GeS(100) covered by TiB2(10-11) | r²SCAN+rVV10 with HSE06 band edges (remark: this method failed a lab check: a barrier's change between two metals on one substrate) | electron barrier: 0.99 eV | hole barrier: 0.70 eV
SnO in R3 | r²SCAN+rVV10 | shear modulus: 23 GPa | Young's modulus: 57 GPa
FrAlO2 in Fd-3m | HSE06 hybrid DFT | calculated band gap: 5.62 eV
(100) Ti3SnC surface in P4/mbm, film thickness 8.9 Å | DFT-LDA | calculated band gap: 0.00 eV
MgNi4Al3 in P4/mmm | r2SCAN meta-GGA | field gradient Vzz (Mg): -0.42 ×10²¹ V/m² | field gradient's asymmetry (Mg): 0.00 | quadrupole coupling size (Mg): 2.01 MHz | highest NQR line (Mg): 0.603 MHz
Ba2SrS3 in P-3m1 | r²SCAN+rVV10 | rms displacement at 298 K (Ba, c): 0.098 Å | rms displacement at 298 K (Ba, perpendicular to c): 0.096 Å | rms displacement at 298 K (Sr, c): 0.095 Å | rms displacement at 298 K (Sr, perpendicular to c): 0.098 Å | rms displacement at 298 K (S, c): 0.101 Å | rms displacement at 298 K (S, perpendicular to c): 0.101 Å
Gd3In in Pm-3m, Mössbauer hyperfine parameters of 155Gd | r2SCAN meta-GGA | isomer shift against a source in SmPd3 (Gd): 0.17 mm/s | quadrupole coupling (Gd): 2.51 mm/s | field gradient Vzz (Gd): 5.71 ×10²¹ V/m² | field gradient's asymmetry (Gd): 0.00
Mg2NiPt in I4/mmm | r2SCAN meta-GGA | unscreened plasma energy of free electrons: 6.27 eV | least unscreened plasma energy over polarisations: 5.67 eV | lowest plasmon: 14.24 eV | plasmonic quality −ε1/ε2 at 633 nm: 0.56 | sunlight absorbed by an opaque piece: 32 % | daylight through a 10 nm film: 29 %
FeRh2In in P4/mmm | GGA-PBEsol | magnetic moment: 1.05 μB per atom
Ti6Ge2Ta in P-62m | PET-MAD-S 1.6 (machine-learned potential) | shear modulus (Hill average): 54.61 GPa | Young's modulus (Hill average): 142.1 GPa | elastic constant C11: 202.9 GPa | elastic constant C12: 90.77 GPa | elastic constant C13: 93.88 GPa | elastic constant C33: 132.8 GPa
AlB3As4 in R3m, pressure: 5 GPa | PET-MAD-S 1.6 (machine-learned potential) | lowest optical phonon at the zone centre (negative if imaginary): 71.29 cm⁻¹
melt-quenched amorphous SiYAlON (29.8 at.% Si, 5.7 at.% Y, 2.3 at.% Al, 43.6 at.% O and 18.7 at.% N) | r2SCAN meta-GGA (remark: a learned potential made the glass) | formation energy: -2.420 eV/atom
CaCuF6 in P-1 | r2SCAN meta-GGA | energy above hull: 60 meV/atom | cohesive energy: 3.78 eV/atom | density: 3.59 g/cm³
(110) B2 NiAl surface, NiAl-terminated, with NiAl beneath | r2SCAN meta-GGA | surface energy: 1.78 J/m²
wurtzite-stannite Ag2HgSnS4, negative charge carriers (e⁻) | r²SCAN+SOC (remark: The undoped crystal's own electrons and holes change the coefficient by 10 μV/K or more up to 10¹⁸ per cm³ at 600 K and up to 10¹⁹ at 900 K, and the second set's often at heavier doping and lower temperature too. Those values hang on the gap, and on giving electrons and holes the same relaxation time. r2SCAN usually makes a gap too narrow. HSE06 gives these bands a gap of 1.04 eV) | Seebeck coefficient at 900 K (doping 1e+18 per cm³): -194 μV/K | Seebeck coefficient at 900 K (doping 1e+19 per cm³): -173 μV/K | Seebeck coefficient at 900 K (doping 1e+20 per cm³): -72 μV/K
Ba2CuTeO6 in C2/m | DFT-LDA (remark: in its own antiferromagnetic order) | magnetic moment: 0.00 μB per atom